DFT results

HfZnO<sub>3</sub> in R-3c by r²SCAN -> shear modulus μ 89.6 GPa, E 234 GPa, negative ratio of transverse to axial strain 0.31, crystallographic density D<sub>x</sub> 8.21 g/cm^3, bulk modulus −V(∂P/∂V) 197 GPa, elastic anisotropy index Aᵁ 0.23
Mg2MnSc2S6 in C2/m by r²SCAN -> shear modulus μ 43.7 GPa, E 108 GPa, negative ratio of transverse to axial strain 0.23, crystallographic density D<sub>x</sub> 3.00 g/cm^3, bulk modulus −V(∂P/∂V) 66.6 GPa, elastic anisotropy index Aᵁ 0.06
HfZrZn2Ga2 in P-3m1 by r²SCAN -> shear modulus μ 85.9 GPa, E 210 GPa, negative ratio of transverse to axial strain 0.22, crystallographic density D<sub>x</sub> 8.89 g/cm^3, bulk modulus −V(∂P/∂V) 124 GPa, elastic anisotropy index Aᵁ 0.34
wurtzite InP in P6<sub>3</sub>mc by r2SCAN+rVV10 -> shear modulus μ 33 GPa, E 86 GPa; vs experiment: InP (F-43m): shear modulus 34 GPa; InP (zincblende, F-43m): Young's modulus 92 GPa (single crystal, 300 K, any direction within (111) plane, derived from measured elastic constants, ultrasound velocity)
SnAg<sub>2</sub>SeS<sub>2</sub> in Cmc2<sub>1</sub> by r2SCAN+rVV10 -> shear modulus μ 11 GPa, E 30 GPa
AlCo<sub>3</sub>V<sub>2</sub> in Cmmm by r²SCAN -> shear modulus μ 111 GPa, E 280 GPa, negative ratio of transverse to axial strain 0.27, crystallographic density D<sub>x</sub> 7.14 g/cm^3, bulk modulus −V(∂P/∂V) 202 GPa, elastic anisotropy index Aᵁ 0.23
PdBa<sub>2</sub>Si in R3m by r²SCAN -> shear modulus μ 6 GPa, E 16 GPa
Al2CrF9 in P-3m1 by r2SCAN+U -> shear modulus μ 73.0 GPa, E 185 GPa, negative ratio of transverse to axial strain 0.27, crystallographic density D<sub>x</sub> 3.11 g/cm^3, bulk modulus −V(∂P/∂V) 132 GPa, elastic anisotropy index Aᵁ 1.8
ZrH<sub>2</sub>P<sub>2</sub>O<sub>6</sub> in P-3 by r2SCAN+rVV10 -> shear modulus μ 25.5 GPa, E 58.9 GPa, negative ratio of transverse to axial strain 0.15, crystallographic density D<sub>x</sub> 3.08 g/cm^3, bulk modulus −V(∂P/∂V) 22.3 GPa, elastic anisotropy index Aᵁ 6.5
Zr<sub>2</sub>Na<sub>5</sub>F<sub>13</sub> in C2/m by r²SCAN -> shear modulus μ 23.5 GPa, E 61.2 GPa, negative ratio of transverse to axial strain 0.30, crystallographic density D<sub>x</sub> 3.42 g/cm^3, bulk modulus −V(∂P/∂V) 51.2 GPa, elastic anisotropy index Aᵁ 0.79
Pt<sub>2</sub>MgSc<sub>2</sub>La in P-3m1 by r²SCAN -> shear modulus μ 22.8 GPa, E 62.2 GPa, negative ratio of transverse to axial strain 0.36, crystallographic density D<sub>x</sub> 8.09 g/cm^3, bulk modulus −V(∂P/∂V) 72.9 GPa, elastic anisotropy index Aᵁ 0.97
Sn<sub>2</sub>Ga<sub>3</sub>PtY<sub>3</sub> in P-62m by r²SCAN -> shear modulus μ 26.8 GPa, E 71.7 GPa, negative ratio of transverse to axial strain 0.34, crystallographic density D<sub>x</sub> 7.56 g/cm^3, bulk modulus −V(∂P/∂V) 73.7 GPa, elastic anisotropy index Aᵁ 3.9